When monoclinic Ir-Ni compound IrNi3 [C2/m] is calculated with PBEsol+DMFT, the largest long-lived d-shell local moment in the paramagnetic state is 0.242 μB, the max. d-shell μ_inst is 1.054 μB and the quasiparticle mass enhancement is 1.659.